First-principles data

According to r2SCAN, Tl5Nd3 (space group Cmcm, No. 63) (remark: 4f levels left out) has an energy above the convex hull of 0.0 meV per atom, a D(E_F) of 0.52 per eV per atom, a band-structure Sommerfeld coefficient γ_band of 9.84 mJ/(mol K²), a theoretical density of 10.6 g/cm^3 and a heat of formation with spin-orbit effects included of -0.542 eV atom⁻¹.

According to r2SCAN, Pt2LaGe2 (space group P2_1/c, No. 14) has an energy above the convex hull of 0.0 meV per atom, a cohesive energy per atom of 5.66 eV atom⁻¹, a D(E_F) of 0.38 per eV per atom, a band-structure Sommerfeld coefficient γ_band of 4.45 mJ/(mol K²), a theoretical density of 11.48 g/cm^3 and a heat of formation with spin-orbit effects included of -1.029 eV atom⁻¹.

At the r²SCAN+rVV10 level, glassy Ge5Te88Se7 (remark: a learned potential made the glass) shows a vibrational entropy S_vib at 300 K of 6.11 k_B per atom and a zero-point vibrational energy of 17.1 meV per atom.

At the r2SCAN level, AgPd2Mn (space group I4/mmm, No. 139) shows an energy above the convex hull of 45 meV per atom, a cohesive energy per atom of 3.88 eV atom⁻¹, a D(E_F) of 0.32 per eV per atom, a band-structure Sommerfeld coefficient γ_band of 3.04 mJ/(mol K²) and a theoretical density of 10.05 g/cm^3.

At the r2SCAN level, Ni3Ga4 with copper occupying 5 out of 24 nickel sites and aluminum occupying 16 out of 32 gallium sites shows a volume change vs. the unreacted elements of -9.99 %, an enthalpy of formation from the elements of -0.460 eV/atom and an energy relative to competing phases of 0.021 eV/atom.

At the r²SCAN+rVV10 level, Tl2B2Se7 (space group C2/c, No. 15) shows a phonon entropy at 50 K of 95 J/(mol K), a phonon entropy at 100 K of 192 J/(mol K), a phonon entropy at 200 K of 329 J/(mol K), a phonon entropy at 298 K of 421 J/(mol K), a phonon entropy at 600 K of 600 J/(mol K) and a phonon entropy at 1000 K of 736 J/(mol K).

According to PBEsol+DMFT, WCr3 (space group Fm-3m) has an electronic specific heat coefficient of 7.724 mJ/(mol K²).

According to r2SCAN, Zn4ScBa3 (space group P4/mmm, No. 123) has an energy above the convex hull of 121 meV per atom, a cohesive energy per atom of 2.15 eV atom⁻¹, a D(E_F) of 0.64 per eV per atom, a band-structure Sommerfeld coefficient γ_band of 12.16 mJ/(mol K²) and a theoretical density of 5.16 g/cm^3.

According to r2SCAN, Ag17CaBa (space group R3m, No. 160) has an energy above the convex hull of 13 meV per atom, a cohesive energy per atom of 2.88 eV atom⁻¹, a D(E_F) of 0.25 per eV per atom, a band-structure Sommerfeld coefficient γ_band of 11.2 mJ/(mol K²) and a theoretical density of 8.76 g/cm^3.

At the r2SCAN level, Cr5B3 (space group I4/mcm, No. 140) shows a C_v(50 K) of 7.2 J/(mol K), a C_v(100 K) of 45.6 J/(mol K), a C_v(200 K) of 112.0 J/(mol K), a C_v(298 K) of 146.4 J/(mol K), a C_v(600 K) of 183.2 J/(mol K) and a C_v(1000 K) of 193.6 J/(mol K).

According to r²SCAN+rVV10, glassy Ge48Si12Se40 (remark: a learned potential made the glass) has a vibrational entropy S_vib at 300 K of 4.35 k_B per atom and a zero-point vibrational energy of 32.0 meV per atom.

At the r2SCAN level, BaAgGa (space group C2/m) shows an energy above the convex hull of 68 meV per atom, a cohesive energy per atom of 2.95 eV atom⁻¹, a D(E_F) of 0.41 per eV per atom, a band-structure Sommerfeld coefficient γ_band of 2.85 mJ/(mol K²) and a theoretical density of 6.26 g/cm^3.

At the r2SCAN level, HfNiCuAl (space group P-6m2) shows an energy above the convex hull of 18 meV per atom, a cohesive energy per atom of 5.13 eV atom⁻¹, a D(E_F) of 0.60 per eV per atom, a band-structure Sommerfeld coefficient γ_band of 5.64 mJ/(mol K²), a theoretical density of 9.33 g/cm^3 and a heat of formation with spin-orbit effects included of -0.507 eV atom⁻¹.

According to PBEsol+DMFT, AlRu (space group P21/m) (on the lattice of AlCu) (remark: doubtful: a control may not isolate what it is meant to, or may not be quite as described) has an electronic specific heat coefficient of 4.456 mJ/(mol K²).

According to r2SCAN, Ca2MgZn3 (space group P63/mmc) has an energy above the convex hull of 44 meV per atom, a cohesive energy per atom of 1.94 eV atom⁻¹, a D(E_F) of 0.52 per eV per atom, a band-structure Sommerfeld coefficient γ_band of 7.38 mJ/(mol K²) and a theoretical density of 3.86 g/cm^3.

At the r2SCAN level, CdPtGd4 (space group F-43m, No. 216) shows an energy above the convex hull of 3 meV per atom, a cohesive energy per atom of 4.41 eV atom⁻¹, a D(E_F) of 0.79 per eV per atom, a band-structure Sommerfeld coefficient γ_band of 11.16 mJ/(mol K²), a theoretical density of 9.42 g/cm^3 and a heat of formation with spin-orbit effects included of -0.598 eV atom⁻¹.

At the r2SCAN level, Pd4TiZr2As4 (space group Pm, No. 6) shows an energy above the convex hull of 6 meV per atom, a cohesive energy per atom of 4.86 eV atom⁻¹, a D(E_F) of 0.15 per eV per atom, a band-structure Sommerfeld coefficient γ_band of 3.8 mJ/(mol K²) and a theoretical density of 8.12 g/cm^3.

According to r2SCAN, melt-quenched amorphous Ni70B30 (remark: a learned potential made the glass) has a total DOS at the Fermi level of 0.55 per eV per atom and a γ_bare of 1.6 ×10⁻⁴ k_B/K per atom.

At the r²SCAN+rVV10 level, Ir2KO2Cl6 (space group Immm, No. 71) shows an energy above the convex hull of 23 meV per atom, a cohesive energy per atom of 3.72 eV atom⁻¹, a D(E_F) of 0.19 per eV per atom, a band-structure Sommerfeld coefficient γ_band of 4.8 mJ/(mol K²), a theoretical density of 4.80 g/cm^3 and a heat of formation with spin-orbit effects included of -1.040 eV atom⁻¹.

At the r2SCAN level, ZnAu4Ti (space group C2/m, No. 12) shows an energy above the convex hull of 13 meV per atom, a cohesive energy per atom of 3.63 eV atom⁻¹, a D(E_F) of 0.35 per eV per atom, a band-structure Sommerfeld coefficient γ_band of 4.98 mJ/(mol K²), a theoretical density of 14.99 g/cm^3 and a heat of formation with spin-orbit effects included of -0.342 eV atom⁻¹.

According to PBEsol+DMFT, TaNiPt (space group C2/m) (+1% biaxial strain in the (001) plane) has an electronic specific heat coefficient of 3.810 mJ/(mol K²).

According to r2SCAN, ScPd6Al (space group P4/mmm) has an energy above the convex hull of 21 meV per atom, a cohesive energy per atom of 4.77 eV atom⁻¹, a D(E_F) of 0.71 per eV per atom, a band-structure Sommerfeld coefficient γ_band of 13.36 mJ/(mol K²) and a theoretical density of 9.77 g/cm^3.

At the r2SCAN level, Mn4P6ON12 (space group I-43m, No. 217) shows a phonon entropy at 50 K of 12 J/(mol K), a phonon entropy at 100 K of 60 J/(mol K), a phonon entropy at 200 K of 184 J/(mol K), a phonon entropy at 298 K of 301 J/(mol K), a phonon entropy at 600 K of 593 J/(mol K) and a phonon entropy at 1000 K of 856 J/(mol K).

At the PBEsol+DMFT level, Pd3Te8 (space group R-3, No. 148) shows an electronic specific heat coefficient of 13.41 mJ/(mol K²).